DFT results

| Crystal | Space group | System | Theory | Remark | Result |
|---|---|---|---|---|---|
| CrMn3N | Pmn21 | - | DFT (r2SCAN) | - | E_hull 92 meV/atom; cohesive energy (E_coh) 3.85 eV/atom; density of states at the Fermi energy 0.55 per eV per atom; band-structure Sommerfeld coefficient γ_band 6.50 mJ/(mol K²); volumetric mass density 6.18 g/cm³ |
| LaAuZn | Pnma | - | DFT (r2SCAN) | - | E_hull 0.0 meV/atom; cohesive energy (E_coh) 3.67 eV/atom; density of states at the Fermi energy 0.50 per eV per atom; band-structure Sommerfeld coefficient γ_band 3.54 mJ/(mol K²); volumetric mass density 9.75 g/cm³; ΔEf with SOC -0.751 eV/atom |
| YAgSn2 | P4/mmm | - | DFT (r2SCAN) | - | E_hull 65 meV/atom; cohesive energy (E_coh) 3.81 eV/atom; density of states at the Fermi energy 0.41 per eV per atom; band-structure Sommerfeld coefficient γ_band 3.92 mJ/(mol K²); volumetric mass density 7.68 g/cm³; ΔEf with SOC -0.434 eV/atom |
| MgCd2STe2 | I-4m2 | - | DFT-PBEsol | - | lowest zone-centre optic mode frequency (negative when imaginary) 37.83 1/cm; average linear thermal expansion coefficient at 300 K 4.305 ppm/°C; Grüneisen γ(300 K) 0.449; constant-pressure heat capacity at 300 K 142.50 J/(mol K); entropy at 298.15 K 247.44 J/(mol K) |
| a-Si26As14Ge12Te48 | - | - | r2SCAN+rVV10 | a learned potential made the glass | phonon contribution to the entropy at 300 K 4.77 k_B per atom; zero-point energy 30.8 meV/atom |
| Ag3NiPd3O8 | C2/m | - | r2SCAN+U | - | E_hull 113 meV/atom; density of states at the Fermi energy 0.24 per eV per atom; band-structure Sommerfeld coefficient γ_band 8.2 mJ/(mol K²); volumetric mass density 7.46 g/cm³ |
| YCN2F | Cmcm | - | PET-OMAD-S (machine-learned potential) | - | lowest zone-centre optic mode frequency (negative when imaginary) 130.5 1/cm; average linear thermal expansion coefficient at 300 K 10.53 ppm/°C; Grüneisen γ(300 K) 1.047; constant-pressure heat capacity at 300 K 89.50 J/(mol K); entropy at 298.15 K 89.65 J/(mol K) |
| Ni2TiO4 | Fd-3m | - | r2SCAN, quasi-harmonic to first order, at constant pressure, with the electrons' part, if any | - | heat capacity at constant pressure at 300 K (r2SCAN) 135.1 J/(mol K) |
| CaCr6Ge6 | Amm2 | - | DFT (r2SCAN) | - | E_hull 0.0 meV/atom; cohesive energy (E_coh) 3.70 eV/atom; density of states at the Fermi energy 0.27 per eV per atom; band-structure Sommerfeld coefficient γ_band 8.2 mJ/(mol K²); volumetric mass density 6.28 g/cm³ |
| ZnPtTeO6 | P42nm | - | DFT (r2SCAN) | - | heat capacity Cv at 50 K 19.8 J/(mol K); heat capacity Cv at 100 K 63.9 J/(mol K); heat capacity Cv at 200 K 126.9 J/(mol K); heat capacity Cv at 298 K 164.7 J/(mol K); heat capacity Cv at 600 K 205.2 J/(mol K); heat capacity Cv at 1000 K 216.9 J/(mol K) |
| CaMg3Cu2 | P6/mmm | - | DFT (r2SCAN) | - | E_hull 59 meV/atom; cohesive energy (E_coh) 2.57 eV/atom; density of states at the Fermi energy 0.46 per eV per atom; band-structure Sommerfeld coefficient γ_band 6.48 mJ/(mol K²); volumetric mass density 3.22 g/cm³ |
| BiMnVO5 | P-1 | - | r2SCAN+U | - | heat capacity Cv at 50 K 32.0 J/(mol K); heat capacity Cv at 100 K 74.4 J/(mol K); heat capacity Cv at 200 K 128.0 J/(mol K); heat capacity Cv at 298 K 154.4 J/(mol K); heat capacity Cv at 600 K 184.8 J/(mol K); heat capacity Cv at 1000 K 193.6 J/(mol K) |
| W2AgRh | Pmm2 | - | PBEsol+DMFT | - | Sommerfeld parameter γ 7.272 mJ/(mol K²) |
| V2Ga | I4/mmm | - | DFT (r2SCAN) | - | E_hull 35 meV/atom; cohesive energy (E_coh) 4.31 eV/atom; density of states at the Fermi energy 1.11 per eV per atom; band-structure Sommerfeld coefficient γ_band 7.86 mJ/(mol K²); volumetric mass density 6.81 g/cm³ |
| BaNiSn3 | Pmn21 | - | DFT (r2SCAN) | - | E_hull 96 meV/atom; cohesive energy (E_coh) 3.70 eV/atom; density of states at the Fermi energy 0.28 per eV per atom; band-structure Sommerfeld coefficient γ_band 3.25 mJ/(mol K²); volumetric mass density 6.73 g/cm³; ΔEf with SOC -0.406 eV/atom |
| Nd3AgSiS7 | P63 | - | DFT (r2SCAN) | - | heat capacity Cv at 50 K 76 J/(mol K); heat capacity Cv at 100 K 163 J/(mol K); heat capacity Cv at 200 K 242 J/(mol K); heat capacity Cv at 298 K 270 J/(mol K); heat capacity Cv at 600 K 292 J/(mol K); heat capacity Cv at 1000 K 296 J/(mol K) |
| Cr(N2H5)2(SO4)2 | P-1 | - | r2SCAN+rVV10 | - | heat capacity Cv at 50 K 50 J/(mol K); heat capacity Cv at 100 K 120 J/(mol K); heat capacity Cv at 200 K 212 J/(mol K); heat capacity Cv at 298 K 278 J/(mol K); heat capacity Cv at 600 K 410 J/(mol K); heat capacity Cv at 1000 K 495 J/(mol K) |
| ScHfN2 | P4/mmm | element: Hf | r2SCAN, harmonic, at constant volume | - | r²SCAN-calculated harmonic lattice heat capacity Cv at 298 K 76.0 J/(mol K) |
| Zr4Bi2AsP | P-3m1 | - | DFT (r2SCAN) | - | E_hull 2 meV/atom; cohesive energy (E_coh) 5.24 eV/atom; density of states at the Fermi energy 0.28 per eV per atom; band-structure Sommerfeld coefficient γ_band 5.20 mJ/(mol K²); volumetric mass density 8.18 g/cm³; ΔEf with SOC -1.031 eV/atom |
| Y5Nb2O12 | C2/m | - | PBEsol+DMFT | - | Sommerfeld parameter γ 4.22 mJ/(mol K²) |
| CaPd2Ga3 | P6/mmm | - | DFT (r2SCAN) | - | E_hull 32 meV/atom; cohesive energy (E_coh) 3.81 eV/atom; density of states at the Fermi energy 0.47 per eV per atom; band-structure Sommerfeld coefficient γ_band 6.72 mJ/(mol K²); volumetric mass density 7.23 g/cm³ |
| NiPS4 | C2/m | - | r2SCAN+rVV10 | - | E_hull 94 meV/atom; cohesive energy (E_coh) 3.72 eV/atom; density of states at the Fermi energy 0.23 per eV per atom; band-structure Sommerfeld coefficient γ_band 3.30 mJ/(mol K²); volumetric mass density 3.47 g/cm³ |
| HfPdSi | C2/m | - | DFT-PBEsol | - | lowest zone-centre optic mode frequency (negative when imaginary) 109.8 1/cm; average linear thermal expansion coefficient at 300 K 8.298 ppm/°C; Grüneisen γ(300 K) 1.889; constant-pressure heat capacity at 300 K 69.90 J/(mol K); entropy at 298.15 K 93.69 J/(mol K) |
| amorphous In79Zn11Al10 oxide | - | - | r2SCAN+rVV10 | a learned potential made the glass | phonon contribution to the entropy at 300 K 2.63 k_B per atom; zero-point energy 62.3 meV/atom |
| KBrF4 | I4/mcm | - | DFT (r2SCAN) | - | heat capacity Cv at 50 K 44.4 J/(mol K); heat capacity Cv at 100 K 83.4 J/(mol K); heat capacity Cv at 200 K 118.8 J/(mol K); heat capacity Cv at 298 K 132.6 J/(mol K); heat capacity Cv at 600 K 144.6 J/(mol K); heat capacity Cv at 1000 K 147.6 J/(mol K) |
| Sr2CuF8 | C2/m | - | PBEsol+DMFT | - | Sommerfeld parameter γ 56.22 mJ/(mol K²) |
| PrFeGe3 | I4mm | - | PBEsol+DMFT | - | Sommerfeld parameter γ 6.075 mJ/(mol K²) |
| V3S2 | I4/mmm | - | PBEsol+DMFT | - | Sommerfeld parameter γ 10.175 mJ/(mol K²) |
| Hf2ZrNbS8 | P3m1 | - | PBEsol+DMFT | - | Sommerfeld parameter γ 8.04 mJ/(mol K²) |
| MoMn2Pt | P4/mmm | on the lattice of CrMn2Pt | PBEsol+DMFT | - | Sommerfeld parameter γ 24.236 mJ/(mol K²) |
| HfZrO4 | Cmmm | - | DFT (r2SCAN) | - | volume V at T = 300 K 12.79 Å3/atom; mass density at 300 K 7.22 g/cm³; static bulk modulus 216 GPa; K(T = 0 K) 212 GPa; K(T = 300 K) 211 GPa; Cp(300 K) 116.4 J/(mol K) |
| CoGa3:Ag (1 Ag_Co per 8 Co sites) | - | - | DFT (r2SCAN) | it fails the test of stability | volume change relative to the constituent elements -9.23 %; ΔHf -0.1165 eV/atom; energy relative to competing phases 0.0542 eV/atom |